First-principles data

Q: What does DFT (r2SCAN) give for rhombohedral ZnAgF3 [R-3, rhombohedral]?
A: The unit cell volume (hexagonal axes) is 412.5 Å³ and the number of formula units Z is 6.

Task: estimate the hybrid DFT (HSE06) result for K2Mg(CO3)2 [R-3m].
Answer: volume of the unit cell (hexagonal axes) 405.2 Å³ and number of atoms in the cell 33

Task: estimate the MACE-MPA-0+D3(BJ) (machine-learned potential) result for orthorhombic RbAsO2 [Pbcm, orthorhombic].
Answer: conventional cell volume (Z = 4) 314.2 Å³

Task: estimate the DFT (r2SCAN) result for Ga3Al2Bi5 [C2].
Answer: volume of the conventional unit cell 643.3 Å³ and number of formula units Z 2